As2 Ba3 Cd2 F4 in I4/mmm, tetragonal by HSE06 with spin-orbit coupling where it matters, averaged at 300 K, over all directions => average effective mass of holes with the HSE06 hybrid functional 0.55 m₀
Be1 Ge1 P2 in Pmc2_1, orthorhombic by HSE06 with spin-orbit coupling where it matters, averaged at 300 K, over all directions => average effective mass of holes with the HSE06 hybrid functional 0.43 m₀